{"compound": "gamma-GaSe", "space_group": "R3m", "system": "I_{Se} center, site at 0 0 0.29, multiplicity 3, Wyckoff letter a", "method": "r²SCAN+rVV10 with HSE06 band edges", "E(1+/0) - E_VBM [eV]": 1.27, "E_CBM - E(1+/0) [eV]": 0.57, "E(0/1−) - E_VBM [eV]": 1.29, "E_CBM - E(0/1−) [eV]": 0.56}